orthorhombic LaInO3 (Pnma) by the Bethe-Salpeter equation for an X-ray absorption spectrum (on r²SCAN's bands) (remark: at one of O's 2 sites) => σ<sub>abs</sub> at the first O K-edge XAS peak (BSE) 1.94 Mb